Simulation summary

1. hexagonal CrSb(10$\bar{1}$0) deposited on orthorhombic ScGe(010): r²SCAN+rVV10 ideal work of separation (W$_{sep}$) 1.61 J m⁻², shortest interfacial contact distance 2.72 Å, Φ(film) − Φ(substrate) 2.22 eV
2. ordered Ga$_{0.5}$Al$_{0.5}$P$_{0.5}$Sb$_{0.5}$ (Pmm2): AM05 calculated min. direct gap 0.381 eV
3. Al$_3$PtPd$_3$Si (R3): r²SCAN modulus of rigidity 73 GPa, elastic modulus (E) 193 GPa
4. InTlCl$_4$ (I4$_1$/amd): r²SCAN+rVV10 electron effective mass m* 0.94 mₑ